Calculated properties

When C4H18Cl4MnN8O4 (space group P21/c) is calculated with r²SCAN+rVV10, the electron effective mass along [010] is 3.3 mₑ, the electron effective mass along a direction 24° from [101] is 5.0 mₑ and the electron effective mass along a direction 11° from [10−1] is 24 mₑ.

When O7Si2VZr (space group C2) is calculated with r²SCAN+U, the conduction-band effective mass at 12° from the c axis is 2.3 mₑ, the electron effective mass at 12° from the normal to the bc plane is 3.9 mₑ and the electron effective mass along [010] is 6.0 mₑ.

When PbAcO2F (space group P21/m) is calculated with r2SCAN meta-GGA, the electron effective mass along [010] is 0.65 mₑ, the electron effective mass at 14° from the normal to the bc plane is 0.67 mₑ and the conduction-band effective mass at 14° from the c axis is 1.7 mₑ.

We ran r²SCAN+U on NaFeTi3O8 (space group Cm) and found that its electron effective mass along [010] is 6.5 mₑ, its conduction-band effective mass at 9° from the c axis is 12 mₑ and its electron effective mass at 9° from the normal to the bc plane is 14 mₑ.

We ran r²SCAN+rVV10 on Ag2F8Ge (space group C2/m) and found that its electron effective mass along [010] is 2.8 mₑ, its conduction-band effective mass at 9° from the c axis is 4.3 mₑ and its electron effective mass at 9° from the normal to the bc plane is 12 mₑ.

When LiCmTe2 (space group R-3m) is calculated with r²SCAN+rVV10, the in-plane (ab) electron effective mass is 0.39 mₑ and the electron effective mass along [001] is 0.55 mₑ.

When BaGeS2 (space group P21/c) is calculated with r²SCAN+rVV10, the electron effective mass along [001] is 0.74 mₑ, the electron effective mass along [010] is 1.2 mₑ and the electron effective mass m* parallel to the reciprocal axis a* is 3.1 mₑ.

We ran r2SCAN meta-GGA on platinum tetrafluoride (space group P212121) and found that its electron m* (∥ a) is 5.1 mₑ, its electron effective mass along [001] is 9.0 mₑ and its electron effective mass along [010] is 16 mₑ.

We ran r2SCAN meta-GGA on NpO12Tl2W3 (space group R-3m) and found that its in-plane (ab) electron effective mass is 1.4 mₑ and its electron effective mass along [001] is 0.80 mₑ.

We ran r²SCAN+U on CuMnF6 (space group R-3) and found that its in-plane (ab) electron effective mass is 4.8 mₑ and its electron effective mass along [001] is 3.5 mₑ.

When Ba3ThSe7 (space group Imm2) is calculated with r²SCAN+rVV10, the electron m* (∥ a) is 0.16 mₑ and the electron effective mass along [001] is 0.96 mₑ.

We ran r²SCAN+rVV10 on Tl2TbBiS4 (space group P2/m) and found that its electron effective mass along a direction 3° from [101] is 0.18 mₑ, its electron effective mass along [010] is 0.21 mₑ and its electron effective mass along a direction 8° from [10−1] is 0.81 mₑ.

When bulk Janus 3R-molybdenum sulfide selenide is calculated with r²SCAN+rVV10, the in-plane (ab) electron effective mass is 0.74 mₑ and the electron effective mass along [001] is 0.64 mₑ.

When ordered CsMg0.5Cd0.5Bi (space group P-4m2) is calculated with r²SCAN+rVV10, the in-plane (ab) electron effective mass is 0.10 mₑ and the electron effective mass along [001] is 0.78 mₑ.

When CrMgO5Si (space group C2/c) is calculated with r²SCAN+U, the conduction-band effective mass at 6° from the c axis is 0.54 mₑ and the electron effective mass at 6° from the normal to the bc plane is 1.4 mₑ.

When Tl2ScF5 (space group C2/c) is calculated with r2SCAN meta-GGA, the electron effective mass along [010] is 0.54 mₑ, the electron effective mass at 6° from the normal to the bc plane is 0.57 mₑ and the conduction-band effective mass at 6° from the c axis is 0.78 mₑ.

When CrZrTiO6 (space group P42nm) is calculated with r²SCAN+U, the in-plane (ab) electron effective mass is 5.1 mₑ and the electron effective mass along [001] is 3.7 mₑ.

We ran r²SCAN+rVV10 on C15H19NO4S (space group P21) and found that its electron effective mass along [010] is 4.6 mₑ and its conduction-band effective mass at 2° from the c axis is 15 mₑ.

We ran r2SCAN meta-GGA on praseodymium pentaphosphide (space group P21/m) and found that its electron effective mass at 32° from the normal to the bc plane is 0.34 mₑ, its conduction-band effective mass at 32° from the c axis is 0.49 mₑ and its electron effective mass along [010] is 0.95 mₑ.

We ran r2SCAN meta-GGA on GaKO6Se2 (space group Pnma) and found that its electron effective mass along [010] is 0.41 mₑ, its electron m* (∥ a) is 0.47 mₑ and its electron effective mass along [001] is 0.72 mₑ.

We ran r2SCAN meta-GGA on C3CdCsN3S3 (space group P21/c) and found that its effective electron mass at 5° to the a direction is 1.1 mₑ, its electron effective mass along [010] is 2.9 mₑ and its electron effective mass at 5° from the normal to the ab plane is 3.3 mₑ.

When Br3Gd5O10Se2 (space group C2/m) is calculated with r2SCAN meta-GGA, the electron effective mass along [010] is 2.7 mₑ, the electron effective mass along a direction 9° from [10−1] is 13 mₑ and the electron effective mass along a direction 21° from [101] is 40 mₑ.

When bismuth pentafluoride (space group I4/m) is calculated with r²SCAN+rVV10, the in-plane (ab) electron effective mass is 1.1 mₑ and the electron effective mass along [001] is 0.82 mₑ.

We ran r2SCAN meta-GGA on AlH2K (space group Cmcm) and found that its electron effective mass along [001] is 0.12 mₑ, its electron m* (∥ a) is 0.76 mₑ and its electron effective mass along [010] is 1.6 mₑ.